DFT results

According to r2SCAN+rVV10, amorphous Sb24S76 (remark: a learned potential made the glass; its conductivities tend to be high) has a Cahill-Pohl minimum thermal conductivity at 300 K of 0.31 W/(m K), a Cahill-Pohl minimum thermal conductivity at high temperature of 0.32 W/(m K), a longitudinal speed of sound of 2.50 km/s and a transverse speed of sound of 1.34 km/s.
According to r2SCAN, Ca4 Ga1 Rh1 (C2/c, #15) has a resistivity times mean free path along worst axis of 54.6 ×10⁻¹⁶ Ω m².
According to r2SCAN, Fe3Al2Si3 (P-1) (at 600 K) has a frequency below which heat is carried in 100 nm grains (50%) of 115 cm-1 and a frequency below which heat is carried in 100 nm grains (90%) of 302 cm-1.
According to LDA (VWN), SrPdAs (P-6m2) (on the lattice of BaPdAs) has a density of states within about 0.2 eV of the Fermi level of 0.509 states/eV per atom and a mean Fermi velocity of 5.732 10⁵ m/s.